When CaSn2Bi in P4/mmm, No. 123 is calculated with r2SCAN+rVV10, the permittivity at 633 nm (ε1) is -24 and the permittivity at 633 nm (ε2) is 19.
We ran DFT-r2SCAN on Zr3Ag2In4 in C2/m, No. 12 and found that its permittivity at 633 nm (ε1) is 3.4 and its permittivity at 633 nm (ε2) is 16.